Simulation summary

* CsCoF4 [P4/mmm]: r2SCAN+U fit to orders magnon bandwidth from energy mapping 62 meV, paramagnetic Curie temperature θp by total-energy mapping of magnetic orders -508 K, magnon speed from a fit to the energies of magnetic configurations 25.8 km/s, T_N^MF (total-energy mapping) 481 K